Calculated properties

As measured, Mn2SeBr2 (phase not stated) has a refractive index of 1.64 (mean index, yellow-grey form). At the r2SCAN+rVV10 shifted to the HSE06 gap level, Mn2SeBr2 in R-3m shows a static index of refraction (electronic only) of 2.23, an ε∞ of 4.96, a refractive index at 589 nm of 2.32, a birefringence in the long-wavelength limit of 0.069, a birefringence value (Δn) at λ = 589 nm of 0.092 and an Abbe number Vd of 18.
According to r2SCAN+rVV10 shifted to the HSE06 gap, monoclinic LiAl(NH2)4 (lithium aluminium amide) in P2_1/c, No. 14 has a static index of refraction (electronic only) of 1.58, an ε∞ of 2.50, a refractive index at 589 nm of 1.60, a birefringence in the long-wavelength limit of 0.019, a birefringence value (Δn) at λ = 589 nm of 0.023 and an Abbe number Vd of 48.
According to r2SCAN+rVV10 shifted to the HSE06 gap, monoclinic I5 In3 Tl2 in C2/m, No. 12 has a static index of refraction (electronic only) of 2.58, an ε∞ of 6.65, a refractive index at 589 nm of 2.96, a birefringence in the long-wavelength limit of 0.005, a birefringence value (Δn) at λ = 589 nm of 0.012 and a direct absorption edge (α = 1 μm⁻¹) of 1.92 eV.
According to r2SCAN shifted to the HSE06 gap, trigonal Ac2 Cl1 H2 P1 in P-3m1, No. 164 has a static index of refraction (electronic only) of 2.55, an ε∞ of 6.50, a refractive index at 589 nm of 2.79, a birefringence in the long-wavelength limit of 0.090, a birefringence value (Δn) at λ = 589 nm of 0.115 and a direct absorption edge (α = 1 μm⁻¹) of 2.62 eV.
According to r2SCAN+rVV10 shifted to the HSE06 gap, anti-CdCl2-type caesium oxide has a static index of refraction (electronic only) of 2.01, an ε∞ of 4.05, a refractive index at 589 nm of 2.15, a birefringence in the long-wavelength limit of 0.006, a birefringence value (Δn) at λ = 589 nm of 0.014 and a direct absorption edge (α = 1 μm⁻¹) of 2.94 eV.
According to r2SCAN+rVV10 shifted to the HSE06 gap, Na2Ca3Cl8 in C2/m has a static index of refraction (electronic only) of 1.62, an ε∞ of 2.62, a refractive index at 589 nm of 1.64, a birefringence in the long-wavelength limit of 0.014, a birefringence value (Δn) at λ = 589 nm of 0.015 and an Abbe number Vd of 46.
At the r2SCAN shifted to the HSE06 gap level, orthorhombic Au1 Na2 P1 in Cmcm, No. 63 shows a static index of refraction (electronic only) of 3.33, an ε∞ of 11.1, a refractive index at 589 nm of 2.42, a birefringence in the long-wavelength limit of 1.477, a birefringence value (Δn) at λ = 589 nm of 1.977 and a direct absorption edge (α = 1 μm⁻¹) of 1.07 eV.
According to r2SCAN shifted to the HSE06 gap, γ-lithium orthothiophosphate has a static index of refraction (electronic only) of 2.03, an ε∞ of 4.11, a refractive index at 589 nm of 2.09, a birefringence in the long-wavelength limit of 0.009, a birefringence value (Δn) at λ = 589 nm of 0.009 and an Abbe number Vd of 24.
At the r2SCAN+rVV10 shifted to the HSE06 gap level, trigonal Br6 Cs1 K1 Pu1 in P-31c, No. 163 shows a static index of refraction (electronic only) of 1.73, an ε∞ of 3.00, a refractive index at 589 nm of 1.81, a birefringence in the long-wavelength limit of 0.038, a birefringence value (Δn) at λ = 589 nm of 0.059 and a direct absorption edge (α = 1 μm⁻¹) of 2.59 eV.
At the r2SCAN shifted to the HSE06 gap level, monoclinic Cr1 Pa1 S4 in C2/c, No. 15 shows a static index of refraction (electronic only) of 2.77, an ε∞ of 7.69, a refractive index at 589 nm of 3.15, a birefringence in the long-wavelength limit of 0.284, a birefringence value (Δn) at λ = 589 nm of 0.414 and a direct absorption edge (α = 1 μm⁻¹) of 2.29 eV.
According to r2SCAN+U shifted to the HSE06 gap, orthorhombic Al1 Ge1 Mn1 O5 in Pnnm, No. 58 has a static index of refraction (electronic only) of 1.78, an ε∞ of 3.17, a refractive index at 589 nm of 1.82, a birefringence in the long-wavelength limit of 0.125, a birefringence value (Δn) at λ = 589 nm of 0.136 and an Abbe number Vd of 28.
At the r2SCAN+rVV10 shifted to the HSE06 gap level, K2NaP in P63/mmc shows a static index of refraction (electronic only) of 2.44, an ε∞ of 5.93, a refractive index at 589 nm of 2.92, a birefringence in the long-wavelength limit of 0.007, a birefringence value (Δn) at λ = 589 nm of 0.085 and a direct absorption edge (α = 1 μm⁻¹) of 1.24 eV.
According to r2SCAN shifted to the HSE06 gap, triclinic ordered Hf0.25Zr0.75O2 in P1, No. 1 has a static index of refraction (electronic only) of 2.13, an ε∞ of 4.55, a refractive index at 589 nm of 2.17, a birefringence in the long-wavelength limit of 0.060, a birefringence value (Δn) at λ = 589 nm of 0.065 and an Abbe number Vd of 42.
According to r2SCAN+rVV10 shifted to the HSE06 gap, triclinic C8H5FeNO2S in P-1, No. 2 has a static index of refraction (electronic only) of 1.83, an ε∞ of 3.35, a refractive index at 589 nm of 1.87, a birefringence in the long-wavelength limit of 0.226, a birefringence value (Δn) at λ = 589 nm of 0.243 and an Abbe number Vd of 27.
According to r2SCAN shifted to the HSE06 gap, orthorhombic SrV2O6 (strontium metavanadate) in C222, No. 21 has a static index of refraction (electronic only) of 2.00, an ε∞ of 3.99, a refractive index at 589 nm of 2.06, a birefringence in the long-wavelength limit of 0.098, a birefringence value (Δn) at λ = 589 nm of 0.105 and an Abbe number Vd of 23.
According to r2SCAN shifted to the HSE06 gap, monoclinic La2 O11 Ti4 in C2/c, No. 15 has a static index of refraction (electronic only) of 2.14, an ε∞ of 4.56, a refractive index at 589 nm of 2.19, a birefringence in the long-wavelength limit of 0.057, a birefringence value (Δn) at λ = 589 nm of 0.064 and an Abbe number Vd of 28.